Calculated properties

Crystal & Space group & System & Functional & Result \\
\hline
Sc$_{2}$UO$_{6}$ & No. 136 & - & r2SCAN meta-GGA & atomic volume 12.9 Å3/atom \\
Zr4AuC3 & P63/mmc & - & r2SCAN meta-GGA & bulk modulus B$_{0}$ 180 GPa \\
sodium lanthanum double sulfate & No. 2 & - & r2SCAN meta-GGA & elastic constant C$_{44}$ 26.9 GPa; elastic constant C$_{55}$ 27.3 GPa; elastic constant C$_{66}$ 27.5 GPa; elastic constant C$_{14}$ -2.3 GPa; elastic constant C$_{15}$ 5.3 GPa; elastic constant C$_{16}$ -0.8 GPa \\
K$_{4}$Nb$_{2}$S$_{11}$ & No. 29 & - & r2SCAN meta-GGA & E$_{f}$ -1.08 eV per atom \\
lead disulfide & No. 164 & - & HSE06+D3 & magnetic moment per atom 0.00 Bohr magnetons per atom \\
CsRbIn2O2 & Cm & - & r2SCAN+D3(BJ) & calculated band gap E$_{g}$ 1.08 eV \\
Nb$_{3}$Sb(PO$_{4}$)$_{6}$ & No. 7 & - & r2SCAN meta-GGA & main component V$_{zz}$ of the EFG tensor at Sb -3.56 ×10²¹ V/m²; electric field gradient asymmetry η at the antimony nucleus 0.53; Sb quadrupolar coupling constant C$_{Q}$ (absolute value) 46.7 MHz; highest nuclear quadrupole resonance frequency of antimony 13.3 MHz \\
HfPtAl & P-62m & Co substituting for Pt (next to 3 Al and 6 Hf), 1 in 9 & DFT (PBEsol) & substitution energy 1.30 eV \\